Computed values

When SrCa₂Rh (Cmcm, No. 63) is calculated with DFT (r2SCAN), the volume of the conventional unit cell (16 atoms) is 513.6 Å³.
When HfAg (P4/nmm, No. 129) is calculated with GAM, the volume of the conventional unit cell (4 atoms) is 81.12 Å³ and the volume per atom is 20.28 Å³.
When SrRhO₃ (Imma, No. 74) is calculated with MACE-MPA-0 (machine-learned potential), the volume of the conventional unit cell is 253.6 Å³ and the number of formula units Z is 4.
We ran r²SCANh on SrGa2As2O (Pmn21) and found that its volume of the conventional unit cell (Z = 2) is 259.3 Å³.
We ran AM05 on IrNiSn4 (P4/mmm) and found that its volume of the conventional unit cell (6 atoms) is 122.7 Å³.
When PtF₃ (R3̄c, No. 167) is calculated with DFT (PBEsol), the volume of the conventional unit cell (hexagonal axes) is 333.4 Å³ and the number of atoms in the cell is 24.
When PdTiTe₂ (P3̄m1, No. 164) is calculated with r²SCAN+rVV10, the volume of the conventional unit cell is 87.24 Å³ and the number of formula units Z is 1.
When AuBiOSe (P4/nmm) is calculated with rVV10, the volume of the conventional unit cell (Z = 2) is 159.8 Å³.
When AgInSn (R3m, No. 160) is calculated with DFT (r2SCAN), the volume of the conventional unit cell (hexagonal axes) is 211.0 Å³ and the number of formula units Z is 3.
We ran LAK on TiVPd₂Si₄ (P4/mmm, No. 123) and found that its volume of the conventional unit cell is 112.3 Å³, its number of atoms in the cell is 8 and its volume per atom is 14.04 Å³.
When V₃FeN (Cmcm, No. 63) is calculated with DFT (r2SCAN), the volume of the conventional unit cell is 218.1 Å³ and the number of formula units Z is 4.
We ran DFT (r2SCAN) on MgPt₃O₆ (Cmmm, No. 65) and found that its volume of the conventional unit cell is 224.0 Å³ and its number of atoms in the cell is 20.